r2SCAN+rVV10 run on C3H5LiO4 (P21/c) finished: bulk modulus = 19 GPa
mBJ run on K2CaZrS4 (P2/m) finished: hole mass (harmonic mean over directions) = 0.782 m_e
r2SCAN meta-GGA run on ordered Hf0.875Zr0.125O2 (P1) (remark: signs depend on the cell's orientation) finished: piezoelectric strain coefficient (d11) = 1.4 pC/N, piezoelectric strain coefficient (d12) = -4.0 pC/N, piezoelectric strain coefficient (d13) = -2.4 pC/N, piezoelectric strain coefficient (d14) = 0.1 pC/N, piezoelectric strain coefficient (d15) = -0.2 pC/N, piezoelectric strain coefficient (d16) = -0.1 pC/N
GGA-PBEsol run on YSe2 (yttrium diselenide) (C2/m), at the lattice parameters of ScSe2 finished: density of states within about 0.2 eV of the Fermi level = 0.365 states/eV per atom